[DFT-r2SCAN] TaOsGe (F-43m): cell volume V (12 atoms) = 216.2 Å³
[DFT-HSE06] RbAlAsH (R3m): cell volume (hexagonal axes) = 279.6 Å³, number of atoms in the cell = 12